DFT results

compound	symmetry	case	functional	remark	result
tetragonal BaAg2BiP	P4/nmm, no. 129	-	r2SCAN+rVV10	-	plasma frequency ωp 4.54 eV; root-mean-square Fermi velocity 9.45 ×10⁵ m/s; bulk resistivity × electron mean free path 25.0 ×10⁻¹⁶ Ω m²; smallest principal plasma frequency 1.10 eV; highest plasma frequency ωp in any direction 5.50 eV; product of resistivity and electron mean free path along the most favourable axis 17.2 ×10⁻¹⁶ Ω m²
ScInO2ClBr	Pmm2	-	MACE-MPA-0+D3(BJ) (machine-learned potential)	-	highest Γ-point phonon frequency of the simulation cell 583.9 1/cm; Sc2O2ClBr–In2O2ClBr mixing energy (Pmm2 endmembers as reference) 34.07 meV per atom
MgCdSSe	Pmm2	at 1 GPa	HSE06	-	calculated smallest direct gap 2.693 eV
hexagonal ScCu3Al2	P6_3/mmc, no. 194	-	r2SCAN	-	electric field gradient Vzz at Sc -1.09 ×10²¹ V/m²; Sc-site field-gradient asymmetry parameter 0.00; magnitude of the Sc quadrupole coupling constant 5.78 MHz; position of the highest-frequency peak in the scandium NQR spectrum 1.24 MHz; electric field gradient Vzz at Al 1.03 ×10²¹ V/m²; Al-site field-gradient asymmetry parameter 0.00
orthorhombic Co5RhGa6	Cmmm, no. 65	-	r2SCAN with spin–orbit coupling	-	orbital moment per Rh atom (M ∥ a) 0.001 Bohr magnetons; orbital magnetic moment of rhodium with spins along the b axis 0.002 Bohr magnetons
monoclinic K2NdP5O15	Cc, no. 9	-	HSE06	-	clamped-ion dielectric permittivity ε(∞) 2.43; refractive index 1.56; optical anisotropy Δn 0.019; optical reflectivity at photon energies below Eg 0.048; optical polarizability 25.0 Å³ per formula unit
zincblende boron arsenide	-	Cr(i) migration, 1+ charge state, unpaired electrons: 5	RPA+ on r2SCAN's orbitals	this method missed its lab check	migration barrier in all three dimensions 1.69 eV
rhombohedral Pd3Zn3Al	R-3m, no. 166	-	r2SCAN	-	bandwidth of hyperbolic dispersion 0.00 eV; ⟨ε2^inter⟩ (800–2500 nm) 61
Cu2GeSeTe2	Cmc21	-	PET-OMat-S (machine-learned potential)	-	Debye temperature ΘD from the average sound velocity 198.0 K
LiCa3OsO6	R-3c	at 300 K	r2SCAN	-	phonon thermal conductivity 2.9 W m-1 K-1; lattice thermal conductivity κl in the absence of isotopic disorder 3.0 W m-1 K-1; κ_lat (grain size 100 nm) 2.4 W m-1 K-1; phonon thermal diffusivity Dph 1.1 mm²/s; constant-volume heat capacity 2.76 MJ/(m³ K); anharmonic linewidth/frequency (heat-capacity-weighted, %) 5.0
NaTa0.75Nb0.25O3/BiGa0.5Sc0.5O3 on NaTa0.75Nb0.25O3(001)	-	-	a dielectric-dependent hybrid with spin–orbit coupling	this method failed a lab check: barrier for electrons	conduction-band offset (second layer minus the first layer) 0.382 eV
Ti3GeO8	Cmmm	-	r2SCANh	-	calculated Eg 2.9 eV
trigonal SrNiTeO6	P312, no. 149	+3.6% biaxial strain in the (0001) plane	PBEsol	-	calculated smallest direct gap 1.006 eV
cubic Cu(100)/tetragonal NiF2(100) Schottky contact	-	-	r2SCAN+rVV10 with HSE06 band edges	this method failed a lab check: a barrier's change between two metals on one substrate	n-type Schottky barrier 2.43 eV; p-type Schottky barrier 3.56 eV
orthorhombic CaLaAl3O7	Cmm2, no. 35	-	HSE06	-	calculated minimum direct band gap 6.20 eV; calculated Eg (with SOC) 6.03 eV
tetragonal yttrium oxytelluride	I4/mmm, no. 139	-	PBEsol	-	lowest zone-centre optic mode frequency (negative when imaginary) 72.34 1/cm; lattice thermal conductivity (κxx + κyy + κzz)/3 at 300 K 4.309 W m-1 K-1; phonon thermal conductivity perpendicular to the c-axis at 300 K 5.856 W m-1 K-1; orientation-averaged phonon thermal conductivity at 300 K for isotopically pure material 4.333 W m-1 K-1